First-principles data

InGa2PAs2 (space group Imm2) by GGA-PBE => unit cell volume 294.3 Å³, number of formula units Z 2
L12 TmPt3 by PBE+D3 => unit cell volume 65.96 Å³, number of formula units Z 1
Ca2ZnO3 (space group Pnma, #62) by r2SCAN+D3(BJ)-ATM => unit cell volume (Z = 4) 297.3 Å³
WAl (space group P4/nmm) by r2SCAN+SOC => unit cell volume (4 atoms) 61.33 Å³
Cs2Ga2BiAsO (space group Cm, #8) by HSE => unit cell volume (14 atoms) 421.4 Å³
Mg3TiCo2Rh2 (space group P-4m2, #115) by GGA-PBEsol => unit cell volume 110.0 Å³, number of formula units Z 1
RuPdAl2 (space group P4/mmm, #123) by SevenNet-0 (machine-learned potential) => unit cell volume 55.89 Å³, number of atoms in the cell 4, volume per atom 13.97 Å³
AlNbO4 (space group Cmcm, #63) by HSE => unit cell volume (24 atoms) 283.1 Å³
La2YSnN (space group P4/mmm, #123) by r²SCAN => unit cell volume 126.3 Å³, number of atoms in the cell 5
TiIr2Al5 (space group I4/mmm, #139) by r2SCAN+rVV10 => unit cell volume 237.0 Å³, number of atoms in the cell 16
NiSi2P3 (space group Imm2, #44) by WC => unit cell volume (12 atoms) 207.2 Å³
MgSnN2 (space group P3m1, #156) by PET-MAD-S 1.6 (machine-learned potential) => unit cell volume (4 atoms) 56.36 Å³
ZnMn4S5 (space group R3m, #160) by r2SCAN+rVV10 => unit cell volume (hexagonal axes) 621.9 Å³, number of atoms in the cell 30
Cu2SiTe3 (space group Imm2) by r2SCAN+SOC => unit cell volume 312.8 Å³, number of atoms in the cell 12, volume per atom 26.07 Å³
Cu2CdSiS3Te (space group Cm) by GGA-PBEsol => unit cell volume 330.4 Å³, number of formula units Z 2
HfCoNiSi2 (space group P4/nmm, #129) by MACE-MPA-0 (machine-learned potential) => unit cell volume (Z = 2) 135.7 Å³, volume per atom 13.57 Å³
RbMgNdHg (space group F-43m, #216) by MS2 (remark: not the ground state) => unit cell volume 549.1 Å³, number of atoms in the cell 16, volume per atom 34.32 Å³
SnCl3 (space group R-3) by LDA => unit cell volume (hexagonal axes, 24 atoms) 728.7 Å³
Cs2Ta(O2)F5 (space group P1, #1) by r2SCAN+rVV10 => unit cell volume (Z = 1) 180.6 Å³
Mg3Ir2RuIn3 (space group P-62m, #189) by r²SCAN => unit cell volume (9 atoms) 157.6 Å³
ZnSe by SevenNet-l3i5 (machine-learned potential) => unit cell volume 189.1 Å³, number of atoms in the cell 8, volume per atom 23.64 Å³
Li4Ca5C2 (space group I4/mmm, #139) by r2SCAN+rVV10 => unit cell volume 537.9 Å³, number of atoms in the cell 22
SrZrO3 (space group Pnma) by SevenNet-l3i5 (machine-learned potential) => unit cell volume (Z = 4) 286.7 Å³, volume per atom 14.33 Å³
Ti4Mn4VFe3Al4 (space group P-43m, #215) by MACE-MPA-0 (machine-learned potential) => unit cell volume 208.6 Å³, number of atoms in the cell 16, volume per atom 13.04 Å³
Cu2MgHfO4 (space group P-3m1, #164) by GGA-PBE => unit cell volume (Z = 1) 105.7 Å³
Ni2Po2Cl (space group I4/mmm, #139) by r²SCAN => unit cell volume 220.0 Å³, number of atoms in the cell 10
Mg4IrNiIn2 (space group P-6m2, #187) by LDA => unit cell volume (Z = 1) 144.9 Å³, volume per atom 18.12 Å³
L12 LiAu3 by WC => unit cell volume (4 atoms) 64.05 Å³
Ca2ThBr6 (space group P3m1, #156) by rev-vdW-DF2 => unit cell volume (9 atoms) 281.4 Å³, volume per atom 31.27 Å³
Cd2HgZn2S5 (space group R3m, #160) by r²SCAN => unit cell volume (hexagonal axes) 692.7 Å³, number of formula units Z 3
GeO (space group P63mc) by r2SCAN+rVV10 => unit cell volume (Z = 4) 124.8 Å³
PtPb4 (space group P4/nbm, #125) by GGA-PBEsol => unit cell volume 265.3 Å³, number of atoms in the cell 10, volume per atom 26.53 Å³